hexagonal GaTe (space group P63/mmc) / r2SCAN+rVV10 / net moment per formula unit: 0.00 μB
LaCd3As3 (space group Cmcm) / r²SCAN / net magnetic moment: 0.00 μB/formula unit
LiSrLaFeO$_{6}$ (space group Cm, No. 8) / r2SCAN+U / total spin moment: 2.0 μB/formula unit
SbFeO$_{3}$ (space group R3c, No. 161) / HSE / total spin moment: 0.00 μB per formula unit
cubic CsHgCl$_{3}$ / r2SCAN+rVV10 / total spin moment: 0.00 μB per formula unit
CsMg$_{4}$Bi$_{3}$ (space group P4/mmm, No. 123) / HSEsol / net magnetic moment: 0.00 μB/formula unit
RhVO$_{4}$ (space group Cmmm, No. 65) / r²SCAN / magnetic moment: 0.20 μB/formula unit
Mn$_{2}$Ni (space group I4$_{1}$/amd, No. 141) / r²SCAN / total magnetic moment: 0.00 μB/formula unit
Ba$_{2}$FeCrO$_{8}$ (space group P2$_{1}$/m, No. 11) / r2SCAN+U / total magnetic moment: 0.00 μB per formula unit
Ti$_{7}$B$_{4}$O$_{3}$ (space group Immm, No. 71) / r²SCAN / magnetic moment: 0.00 μB/formula unit
MgY2CrB (space group P4/mmm) / AM05+SOC (remark: another spin order may be lower) / total magnetization per formula unit: 2.35 μ_B
1T-GeS$_{2}$ (space group P$\bar{3}$m1, No. 164) / r2SCAN+D4 / total spin moment per formula unit: 0.00 μB
Mn$_{5}$Ge (space group Amm2, No. 38) / r²SCAN / total spin moment: 0.00 μB per formula unit
MgNiGe (space group Pnma, No. 62) / OFR2 / net magnetic moment: 0.00 μB per formula unit
SrCo3P2 (space group C2/m) / r²SCAN / magnetic moment: 2.39 μB/formula unit
Pb3(CO3)2(OH)2 (space group C2) / r2SCAN+rVV10 / magnetic moment: 0.00 μB per formula unit